Simulation summary

Crystal, Symmetry, System, Functional, "Magnetic-ion character at the poorer band edge in DMFT, set to 0 if gapless or if a wide band determines the gap [%]", Mean long-time local moment on chromium in dynamical mean-field theory [Bohr magnetons]
calcium chromite, P21/m, "double counting: following, kelvin: 600", PBEsol+DMFT at 600 K, 79, 2.9